formula  symmetry  case  method  result
Ba2AgPtO6  I4/m  at 300 K  r²SCAN  frequency below which heat is carried (50%) 43 cm-1; frequency below which heat is carried (90%) 231 cm-1
VSbS4  #12  -  HSE  calculated layer band gap 1.52 eV